Calculated properties

Within r2SCAN+rVV10 with HSE06 band edges, cubic Li2Te (111)/cubic CdTe (111)B, fit 2 is found to have a valence band offset E_v(Li2Te) − E_v(CdTe) of -0.665 eV and a conduction band offset E_c(Li2Te) − E_c(CdTe) of 0.964 eV.

Within PET-OMat-S (machine-learned potential), NbHfAl in Imma, orthorhombic (remark: doubtful: it relaxed to a cell whose proportions differ from the given one's by over 8%; without LO-TO splitting) is found to have a highest-frequency Γ mode without LO–TO splitting of 464 cm-1.

The (010) surface of RuPSe in P21/c (11.8 Å film) was studied in sX-LDA, where its E_vac − E_CBM equals 5.0 eV.

Within DFT-r2SCAN, SrPt12B6 in R-3m, rhombohedral is found to have a nearest-neighbour Pt–B distance of 2.11 Å and a nearest-neighbour Sr–B distance of 3.48 Å.

cobalt arsenic sulfide (CoAsS) in P2_13, cubic was studied in DFT-r2SCAN, where its max. polar LO freq. equals 400 cm-1.

A Pd dopant on a Si site in zincblende carborundum was studied in the study of a defect (r2SCAN, along one configuration coordinate), where its FWHM of the defect emission band at 300 K equals 0.34 eV and its Huang–Rhys parameter S of the defect center equals 3.1.

Ag2HgGeSe3S in Cm was studied in r2SCAN+rVV10, where its number of 4p electrons per germanium atom in filled states equals 2.2, its number of 4p electrons per selenium atom in filled states equals 4.7, its centroid of the occupied Se 4p PDOS (E_VBM = 0) equals -2.97 eV, its number of 3p electrons per sulfur atom in filled states equals 4.8 and its centroid of the occupied S 3p PDOS (E_VBM = 0) equals -3.30 eV.

Within PET-OMat-S (machine-learned potential), Hg2Ga2S3Te in Pm, monoclinic (remark: without LO-TO splitting) is found to have a highest-frequency Γ mode without LO–TO splitting of 323 cm-1.

LaI3 in Cmcm (at 600 K) was studied in r2SCAN+rVV10, where its κ_ph ∥ a equals 1.0 W/(m·K), its LTC along the b-axis equals 0.26 W/(m·K) and its c-axis lattice thermal conductivity equals 0.84 W/(m·K).

Within DFT-r2SCAN, the complex formed by H in an interstitial position and a Ti dopant on a Si site in β-trisilicon tetranitride in P6_3/m, hexagonal (remark: some electrons of Ti_Si–H_i(-3) may be the host's own) is found to have a pairing energy (positive if bound) for (Ti_Si-H_i)^{3-} from Ti_Si^{2-} + H_i^{-} of -0.04 eV.

cobalt triphosphide skutterudite was studied in HSEsol, where its shear modulus of a randomly oriented polycrystal equals 140 GPa, its Young's modulus of a randomly oriented polycrystal equals 330 GPa, its isotropic transverse contraction ratio equals 0.182, its single-crystal elastic constant C11 equals 372 GPa, its single-crystal elastic constant C12 equals 73.3 GPa and its single-crystal elastic constant C13 equals 73.3 GPa.

Ba3Ni2Sb4 in C2/m was studied in r2SCAN+rVV10, where its average interband contribution to Im(ε) in the 800–2500 nm range equals 12.